{"compound": "Rb2TeOF4", "space_group": "Cmcm", "method": "r2SCAN shifted to the HSE06 gap", "direct absorption onset at α = 1 μm⁻¹ [eV]": 6.65, "theoretical onset energy in excess of the band gap Eg [eV]": 0.08, "direct absorption onset at α = 10 μm⁻¹ [eV]": 6.77, "direct optical absorption coefficient α at λ = 589 nm [per μm]": 0.00, "maximum theoretical PV efficiency for a 0.5-micrometer-thick absorber (direct absorption only) [%]": 0.0}
{"compound": "ordered Cd0.5Zn0.5Cl2", "space_group": "C2/m", "method": "r2SCAN+rVV10 shifted to the HSE06 gap", "direct absorption onset at α = 1 μm⁻¹ [eV]": 5.50, "theoretical onset energy in excess of the band gap Eg [eV]": 0.25, "direct absorption onset at α = 10 μm⁻¹ [eV]": 6.16, "direct optical absorption coefficient α at λ = 589 nm [per μm]": 0.00, "maximum theoretical PV efficiency for a 0.5-micrometer-thick absorber (direct absorption only) [%]": 0.0}
{"compound": "C10H6Cl2N2S2", "space_group": "P-1", "method": "r2SCAN+rVV10 shifted to the HSE06 gap", "direct absorption onset at α = 1 μm⁻¹ [eV]": 3.26, "theoretical onset energy in excess of the band gap Eg [eV]": 0.08, "direct absorption onset at α = 10 μm⁻¹ [eV]": 3.59, "direct optical absorption coefficient α at λ = 589 nm [per μm]": 0.00, "maximum theoretical PV efficiency for a 0.5-micrometer-thick absorber (direct absorption only) [%]": 2.4}
{"compound": "RbLi2PuCl6", "space_group": "R-3", "method": "r2SCAN+rVV10 shifted to the HSE06 gap", "direct absorption onset at α = 1 μm⁻¹ [eV]": 5.98, "theoretical onset energy in excess of the band gap Eg [eV]": 2.34, "direct absorption onset at α = 10 μm⁻¹ [eV]": 6.26, "direct optical absorption coefficient α at λ = 589 nm [per μm]": 0.00, "maximum theoretical PV efficiency for a 0.5-micrometer-thick absorber (direct absorption only) [%]": 0.0}
{"compound": "BaZrF6", "space_group": "R-3m", "method": "r2SCAN shifted to the HSE06 gap", "direct absorption onset at α = 1 μm⁻¹ [eV]": 8.97, "theoretical onset energy in excess of the band gap Eg [eV]": 0.18, "direct absorption onset at α = 10 μm⁻¹ [eV]": 9.09, "direct optical absorption coefficient α at λ = 589 nm [per μm]": 0.00, "maximum theoretical PV efficiency for a 0.5-micrometer-thick absorber (direct absorption only) [%]": 0.0}
{"compound": "K2Au(HF2)F4", "space_group": "P-1", "method": "r2SCAN shifted to the HSE06 gap", "direct absorption onset at α = 1 μm⁻¹ [eV]": 4.91, "theoretical onset energy in excess of the band gap Eg [eV]": 0.18, "direct absorption onset at α = 10 μm⁻¹ [eV]": 5.91, "direct optical absorption coefficient α at λ = 589 nm [per μm]": 0.00, "maximum theoretical PV efficiency for a 0.5-micrometer-thick absorber (direct absorption only) [%]": 0.0}
{"compound": "C6H14AgClN2O4", "space_group": "P2_1/m", "method": "r2SCAN+rVV10 shifted to the HSE06 gap", "direct absorption onset at α = 1 μm⁻¹ [eV]": 6.29, "theoretical onset energy in excess of the band gap Eg [eV]": 0.26, "direct absorption onset at α = 10 μm⁻¹ [eV]": 7.26, "direct optical absorption coefficient α at λ = 589 nm [per μm]": 0.00, "maximum theoretical PV efficiency for a 0.5-micrometer-thick absorber (direct absorption only) [%]": 0.0}
{"compound": "PS2F", "space_group": "Pnna", "method": "r2SCAN+rVV10 shifted to the HSE06 gap", "direct absorption onset at α = 1 μm⁻¹ [eV]": 3.31, "theoretical onset energy in excess of the band gap Eg [eV]": 0.46, "direct absorption onset at α = 10 μm⁻¹ [eV]": 3.61, "direct optical absorption coefficient α at λ = 589 nm [per μm]": 0.00, "maximum theoretical PV efficiency for a 0.5-micrometer-thick absorber (direct absorption only) [%]": 2.0}